First-principles data

CsPbNiF6 (space group P312) was studied in r2SCAN+U, where its average volume per atom equals 20.4 Å3/atom. Within r2SCAN-L, trigonal Cd₃SSe₂ (space group P3m1) is found to have an average volume per atom of 28.0 Å3/atom. Tb(OH)2Br (space group P21/m) was studied in r2SCAN+rVV10, where its average volume per atom equals 12.5 Å3/atom. monoclinic Sr₆Cu(CN₂)₂N₃ (space group P2₁/c) was studied in DFT-r2SCAN, where its average volume per atom equals 17.4 Å3/atom.